First-principles data

crystal, symmetry, system, theory, remark, result, experiment
monoclinic Zr₂ThF₁₂, "C2/m, #12", -, r2SCAN, -, elastic modulus c46 -7.1 GPa, -
trigonal Cs₃Sb₂Br₉, "P3̄m1, #164", -, HSE06, -, calculated smallest direct gap 2.59 eV, band gap 2.36 eV (trigonal)
Ag14Sn2Se9, P-1, -, r2SCAN, -, average Ag Bader charge 0.28 e; average Sn Bader charge 0.87 e; average Se Bader charge -0.63 e, -
Co10AlB3, Fm-3m, -, r2SCAN, -, net magnetic moment μ 0.90 Bohr magnetons per atom, -
monoclinic Ga₂WTi₈, "C2/m, #12", -, r2SCAN, -, Ti-3d N(EF) per eV per Ti atom 0.88; W-5d N(EF) per eV per W atom 0.35; Ga-4s N(EF) per eV per Ga atom 0.020; Ga-4p N(EF) per eV per Ga atom 0.40, -
rhombohedral Cd₃Mg₂SSe₄, "R3m, #160", -, TASK, -, harmonic mean of the directional hole effective masses 0.525 mₑ, -
rhombohedral LuKTe₂, "R3̄m, #166", -, r2SCAN+rVV10, -, elongation of the crystal's equilibrium form 1.01; flatness of the equilibrium crystal habit 1; Wulff area fraction of the main facet family 83 %; area-weighted mean surface energy from the Wulff construction 0.423 J m⁻²; ΔEf (5 nm particle) -1.448 eV per atom; sphericity of the Wulff shape 0.84, -
Ba2InO3Cl, P4/nmm, electrons, HSE06 with spin–orbit coupling, -, maximum power factor per unit relaxation time (PF/τ) for Seebeck magnitudes ≥ 100 μV/K at 600 K 8.1 ×10¹⁰ W/(m K² s), -
monoclinic Cu₂AgFrS₂, "C2/m, #12", -, DSH, -, calculated bandgap energy 3.63 eV, -
langasite-type Zn₃La₃Ge₂SbO₁₄(101̄0) slab, -, "top layer O, then La, from the bulk band edges", HSE06, -, surface electron affinity χ 2.19 eV, -
K2CaHgBiAs, Pmc21, -, r2SCAN+rVV10, -, formation energy -0.66 eV per atom, -
monoclinic AuY₄Se₂S, "P2/m, #10", -, r2SCAN, -, DOS at the Fermi level 0.54 per eV per atom, -
tetragonal Ni₄Ti₄Si₇, "I4/mmm, #139", -, r2SCAN, -, reflectance (λ = 450 nm) 44 %; reflectance (λ = 550 nm) 50 %; reflectance (λ = 633 nm) 52 %; reflectance (λ = 650 nm) 52 %, -
orthorhombic SnAu₂SrS₄, "I222, #23", -, r2SCAN with spin–orbit coupling, "The undoped crystal's own electrons and holes change the coefficient by 10 μV/K or more up to 10¹⁸ per cm³ at 900 K, and the second set's often at heavier doping and lower temperature too. Those values hang on the gap, and on giving electrons and holes the same relaxation time. r2SCAN usually makes a gap too narrow. HSE06 gives these bands a gap of 1.50 eV", intrinsic Seebeck coefficient at 600 K with DOS scattering -466 μV K⁻¹; intrinsic Seebeck coefficient at 900 K with DOS scattering -271 μV K⁻¹, -
Cu2InF8, C2/m, -, r2SCAN, -, free-carrier plasma frequency 1.82 eV; rms Fermi velocity ⟨v_F²⟩^(1/2) 4.10 ×10⁵ m/s; electrical resistivity times electron MFP 60.6 ×10⁻¹⁶ Ω m²; minimum plasma frequency 0.06 eV; largest principal plasma frequency 3.16 eV; ρλ along the most favorable axis 20.2 ×10⁻¹⁶ Ω m², -
tetragonal In₂ZnGeN₄, "I4̄2m, #121", -, r2SCAN with spin–orbit coupling, "The undoped crystal's own electrons and holes change the coefficient by 10 μV/K or more up to 10¹⁹ per cm³ at 900 K, and the second set's often at heavier doping and lower temperature too. Those values hang on the gap, and on giving electrons and holes the same relaxation time. r2SCAN usually makes a gap too narrow. HSE06 gives these bands a gap of 1.54 eV", relaxation-time-normalized electrical conductivity of the undoped crystal parallel to the a axis at 600 K 0.0042 ×10¹⁸ per Ω m s; relaxation-time-normalized electrical conductivity of the undoped crystal parallel to the a axis at 900 K 0.099 ×10¹⁸ per Ω m s; intrinsic c-axis conductivity normalised by the relaxation time τ at 600 K 0.0039 ×10¹⁸ per Ω m s; intrinsic c-axis conductivity normalised by the relaxation time τ at 900 K 0.092 ×10¹⁸ per Ω m s, -
tetragonal Sn₄Ga₃AgSr₂, "P4̄m2, #115", -, r2SCAN, -, Re(ε) at 633 nm 3.8; ε″(633 nm) 29, -
orthorhombic Al₇InAs₈, "Pmm2, #25", -, HSE06, -, calculated bandgap energy 1.99 eV, -
a-Hf₀.₈Ti₀.₂O₂ in contact with 4H-SiC, -, -, r2SCAN with hybrid band edges, a learned potential made the glass, valence-edge offset (barrier for holes from 4H-SiC into Hf₀.₈Ti₀.₂O₂) 2.04 eV, -
Sc8Co2In, C2/m, -, r2SCAN, -, Sc-3d N(EF) per eV per Sc atom 0.79; Co-3d N(EF) per eV per Co atom 0.35; In-5s N(EF) per eV per In atom 0.011; In-5p N(EF) per eV per In atom 0.27, -
monoclinic NbCa₇Si₂N₉, "P2₁/m, #11", -, r2SCAN, -, electron occupation of the 4d subshell per niobium atom 3.1; occupied Nb 4d band center relative to the valence band maximum -2.76 eV; electron occupation of the 3p subshell per silicon atom 1.1; occupied Si 3p band center relative to the valence band maximum -3.91 eV; electron occupation of the 2p subshell per nitrogen atom 4.6; occupied N 2p band center relative to the valence band maximum -1.97 eV, -
monoclinic BiBO₃, "P2₁/c, #14", substitutional tin impurity at the bismuth site, r2SCAN with HSE06 band edges, -, E(+/−) - E_VBM 2.14 eV; E_CBM - E(+/−) 2.29 eV, -
tetragonal Au₂Mg₂Ca, "I4/mmm, #139", -, r2SCAN, -, formation energy -0.65 eV per atom, -
SrZnOS, Pnma, -, r2SCAN, -, dE_g/dP 56.8 meV/GPa; calculated dE_g/d ln V -3.72 eV; calculated direct-gap volume deformation potential aV -3.72 eV; hydrostatic bulk modulus 65.5 GPa, -
tetragonal Ga₇AgMg₂, "P4̄m2, #115", -, r2SCAN, -, imaginary part of the interband dielectric function at 3 eV 18; imaginary part of the interband dielectric function at 5 eV 3.6, -
matlockite-type SrClF, -, strontium self-interstitial, r2SCAN with HSE06 band edges, further charges may be stable, luminescence band width at 300 K for capture of a hole by the defect with charge +1 0.55 eV, -
In2AsP, P-4m2, element: In, "a learned potential, harmonic, on a structure that the potential relaxed and DFT didn't", -, "lowest Γ-point optical phonon frequency from a machine-learned potential (negative if imaginary) 61 cm-1; maximum phonon frequency at Γ from a machine-learned interatomic potential (no NAC) 312 cm-1; lowest cell-doubling zone-boundary phonon frequency (MLIP, imaginary modes shown as negative) 45 cm-1; most negative phonon frequency (MLIP, 0 if no imaginary modes) 0 cm-1; phonon ω_max (MLIP) 336 cm-1; average phonon frequency from a machine-learning interatomic potential 181 cm-1", -
trigonal Sn₄Te₅, "P3̄m1, #164", -, HSE06, -, calculated band gap with SOC 0.00 eV, -
monoclinic Zn₆Au₃Zr, "P2₁/m, #11", -, r2SCAN, -, free-carrier plasma frequency 3.03 eV; rms Fermi velocity ⟨v_F²⟩^(1/2) 4.20 ×10⁵ m/s; electrical resistivity times electron MFP 24.7 ×10⁻¹⁶ Ω m²; minimum plasma frequency 2.57 eV; largest principal plasma frequency 3.69 eV; ρλ along the most favorable axis 17.7 ×10⁻¹⁶ Ω m², -
trigonal AlAu₂CoO₄, "P3̄m1, #164", carriers: holes, "a model fitted to full electron-phonon transport (PBEsol, on bands fitted to HSE06's, with spin-orbit coupling)", -, "highest direction-averaged hole power factor (PF), modeled by a fit to full matrix elements 89 μW/(cm K²)", -
K2SeCl4, I4/mmm, -, r2SCAN+rVV10, -, electron occupation of the 3p subshell per potassium atom 6.0; occupied K 3p band center relative to the valence band maximum -12.51 eV; electron occupation of the 4p subshell per selenium atom 3.7; electron occupation of the 3p subshell per chlorine atom 5.5; occupied Cl 3p band center relative to the valence band maximum -2.54 eV, -
monoclinic NbSr₂N₃(001) slab, "C2/c, #15", film thickness 18.7 Å, r2SCAN, -, surface energy γ 0.97 J m⁻², -